Calculated properties

o-HfO2 [Pca2_1], O(i) defect by HSE06 → metastable (+1/0) level relative to the valence band maximum 0.78 eV, metastable (+1/0) level's depth below the conduction band minimum 5.31 eV, metastable (0/−1) level relative to the valence band maximum 2.90 eV, metastable (0/−1) level's depth below the conduction band minimum 3.19 eV, metastable (−1/−2) level relative to the valence band maximum 1.82 eV, metastable (−1/−2) level's depth below the conduction band minimum 4.27 eV